* ordered Hg<sub>0.5</sub>Zn<sub>0.5</sub>S (P3m1): r²SCAN volume of the conventional unit cell 90.47 Å³, number of atoms in the cell 4
* CrFeGe (P-3m1): r²SCAN volume of the conventional unit cell (Z = 2) 76.98 Å³